{"compound": "Mg2YVO6", "space_group": "Cc, monoclinic", "method": "MACE-MPA-0 (machine-learned potential)", "volume of the conventional unit cell (40 atoms) [Å³]": 514.8, "volume per atom [Å³]": 12.87}
{"compound": "Ni4AlGe3", "space_group": "Cm, monoclinic", "method": "r2SCAN", "volume of the conventional unit cell [Å³]": 210.2, "number of atoms in the cell": 16}
{"compound": "Sr3Cu2In3", "space_group": "C2/m", "method": "r2SCAN", "volume of the conventional unit cell [Å³]": 449.8, "number of atoms in the cell": 16, "volume per atom [Å³]": 28.11}
{"compound": "TaRu5", "space_group": "P-62m, hexagonal", "method": "WC", "volume of the conventional unit cell (Z = 1) [Å³]": 84.56}
{"compound": "Li4Zn2InSbS8", "space_group": "P222", "method": "r2SCAN+rVV10", "volume of the conventional unit cell [Å³]": 1012, "number of formula units Z": 3, "volume per atom [Å³]": 21.09}
{"compound": "TaN", "space_group": "P6_3/mmc, hexagonal", "method": "HSE06", "volume of the conventional unit cell [Å³]": 42.57, "number of atoms in the cell": 4, "volume per atom [Å³]": 10.64}
{"compound": "α-SrCN2", "space_group": "Pnma, orthorhombic", "method": "HSEsol", "volume of the conventional unit cell (Z = 4) [Å³]": 260.2, "volume per atom [Å³]": 16.26}
{"compound": "Y2Au2ZnHg2", "space_group": "Cm, monoclinic", "method": "PBEsol", "volume of the conventional unit cell (14 atoms) [Å³]": 293.2}
{"compound": "Ga3AlAs2Sb2", "space_group": "P3m1, trigonal", "method": "r2SCAN", "volume of the conventional unit cell (8 atoms) [Å³]": 206.3, "volume per atom [Å³]": 25.78}
{"compound": "TaNbPt2", "space_group": "C2/m, monoclinic", "method": "r2SCAN", "volume of the conventional unit cell [Å³]": 259.2, "number of atoms in the cell": 16}
{"compound": "Sc4YN5", "space_group": "R-3m", "method": "PBE", "volume of the conventional unit cell (hexagonal axes, Z = 3) [Å³]": 364.7}
{"compound": "alpha-Cu3V2O8", "method": "r2SCAN+U+rVV10", "volume of the conventional unit cell [Å³]": 151.5, "number of formula units Z": 1, "volume per atom [Å³]": 11.65}
{"compound": "Ga2ScB3N6", "space_group": "P3m1", "method": "PBE", "volume of the conventional unit cell (Z = 1) [Å³]": 110.3, "volume per atom [Å³]": 9.194}
{"compound": "YGaH6", "space_group": "Fm-3m, cubic", "method": "r2SCAN", "volume of the conventional unit cell (32 atoms) [Å³]": 452.0, "volume per atom [Å³]": 14.12}
{"compound": "EuGa4", "space_group": "I4/mmm, tetragonal", "method": "r2SCAN", "volume of the conventional unit cell [Å³]": 201.7, "number of atoms in the cell": 10, "volume per atom [Å³]": 20.17}
{"compound": "Pt2Ni2GeSi", "space_group": "P4mm", "method": "r2SCAN+rVV10", "volume of the conventional unit cell (6 atoms) [Å³]": 77.91, "volume per atom [Å³]": 12.98}
{"compound": "Ag2CdGeCl6", "space_group": "R3", "method": "r2SCAN+rVV10+SOC", "volume of the conventional unit cell (hexagonal axes, 30 atoms) [Å³]": 713.1}
{"compound": "ScCd2VO6", "space_group": "Cmc2_1, orthorhombic", "method": "PBE+U", "volume of the conventional unit cell (Z = 4) [Å³]": 546.4}
{"compound": "HgZrN2", "space_group": "R-3m, rhombohedral", "method": "WC", "volume of the conventional unit cell (hexagonal axes) [Å³]": 158.9, "number of formula units Z": 3}
{"compound": "YNb3C3", "space_group": "P-31m", "method": "r2SCAN", "volume of the conventional unit cell [Å³]": 578.8, "number of formula units Z": 6}
{"compound": "Ga3CrTe6", "space_group": "C2/m, monoclinic", "method": "r2SCAN+rVV10", "volume of the conventional unit cell [Å³]": 1199, "number of atoms in the cell": 40}
{"compound": "Na4CuCl5", "space_group": "C2/m", "method": "r2SCAN", "volume of the conventional unit cell (20 atoms) [Å³]": 446.2}
{"compound": "Ag2HgI4", "space_group": "P-42m, tetragonal", "method": "PET-MAD-S 1.6 (machine-learned potential)", "volume of the conventional unit cell [Å³]": 267.1, "number of atoms in the cell": 7}
{"compound": "MgZn2O3", "space_group": "Cmc21", "method": "PET-MAD-S 1.6 (machine-learned potential)", "volume of the conventional unit cell [Å³]": 283.3, "number of formula units Z": 4}